Simulation summary

Q: What does PBEsol give for rhombohedral GaAl5N5Sb in R3, no. 146?
A: The min. optical phonon freq. at Γ (imag. as negative) is 113.0 cm-1, the average linear CTE at 300 K is 4.422 ppm/°C, the Gruneisen gamma at 300 K is 0.794, the C_p(300 K) is 219.4 J/(mol K) and the entropy at 298.15 K is 198.4 J/(mol K).

Q: What does r2SCAN give for Ba2Ge in Fm-3m?
A: The min. optical phonon freq. at Γ (imag. as negative) is 76.07 cm-1, the average linear CTE at 300 K is 17.30 ppm/°C, the Gruneisen gamma at 300 K is 1.214, the C_p(300 K) is 75.27 J/(mol K) and the entropy at 298.15 K is 155.01 J/(mol K).

Q: What does r2SCAN give for cubic MgY2Ag in Fm-3m, no. 225?
A: The min. optical phonon freq. at Γ (imag. as negative) is 70.66 cm-1, the average linear CTE at 300 K is 14.31 ppm/°C, the Gruneisen gamma at 300 K is 1.475, the C_p(300 K) is 100.64 J/(mol K) and the entropy at 298.15 K is 174.28 J/(mol K).

When AgInTe2 (I-42d) is measured, the linear thermal expansion coefficient is 4.3 10⁻⁶/K (chalcopyrite, polycrystal).
Task: estimate the r2SCAN result for chalcopyrite AgInTe2.
Answer: min. optical phonon freq. at Γ (imag. as negative) 29.35 cm-1, average linear CTE at 300 K 7.234 ppm/°C, Gruneisen gamma at 300 K 0.762, C_p(300 K) 97.88 J/(mol K) and entropy at 298.15 K 191.64 J/(mol K)